First-principles data

PBEsol+DMFT gives VGe2 (space group P6222) (-1% biaxial strain in the (0001) plane) a long-time d-shell moment in the paramagnet (maximum over sites) of 0.298 μ_B, a max. d-shell μ_inst of 1.902 μ_B and a quasiparticle mass enhancement of 1.296. r²SCAN+U predicts that rhombohedral CrMn3La3SrO12 (space group R3, No. 146) (at a temperature of 300 K) has a median mean free path of heat carriers of 2.8 nm, a median vg of heat-carrying phonons of 2.4 km/s and a median τ of heat-carrying phonons of 1.4 ps. Boltzmann equation in PET-OMat, on a structure that the potential relaxed and DFT didn't, with K's mass set to 10 predicts that rhombohedral VKO2 (space group R-3m, No. 166) (temperature: 300, mass of: K, mass: 10.0) has a direction-averaged lattice thermal conductivity κ_lat at 300 K from the phonon BTE with a machine learning potential and one element's atomic mass altered of 6.04 W m-1 K-1, a largest principal value of the MLIP-BTE lattice thermal conductivity tensor at 300 K after mass substitution on one element of 7.03 W m-1 K-1, a phonon thermal conductivity κph in the lowest-κ direction at 300 K, from the Boltzmann equation with an ML potential and a modified mass for one element of 4.07 W m-1 K-1, a κL,max/κL,min at 300 K with the mass of one element altered (MLIP, BTE) of 1.73, an isotopically pure κ_lat at 300 K (orientational average, phonon BTE, machine-learned force field, mass substitution on one element) of 6.05 W m-1 K-1 and a phonon ⟨Γ/ω⟩ at 300 K (MLIP, BTE, modified mass for one element) of 3.97 %. r²SCAN predicts that monoclinic AlZn2AsO6 (space group C2/c, No. 15) has an elastic stiffness constant C44 of 117 GPa, an elastic stiffness constant C55 of 55.8 GPa, an elastic stiffness constant C66 of 34.7 GPa, an elastic stiffness constant C15 of 14.6 GPa, an elastic stiffness constant C25 of 30.0 GPa and an elastic stiffness constant C35 of -26.3 GPa.